In₉Co₂K (space group P6/mmm, No. 191) | r²SCAN | unit cell volume: 280.7 Å³ | number of atoms in the cell: 12
ZrPdAs₂ (space group P4/nmm, No. 129) | PET-OMAD-S (machine-learned potential) | unit cell volume: 137.3 Å³ | number of formula units Z: 2
Mn₂TiS₆ (space group P-3m1, No. 164) | r2SCAN+rVV10 | unit cell volume: 167.3 Å³ | number of atoms in the cell: 9 | volume per atom: 18.59 Å³
Al2VO4 (space group Imma) | r2SCAN+U | unit cell volume: 269.1 Å³ | number of atoms in the cell: 28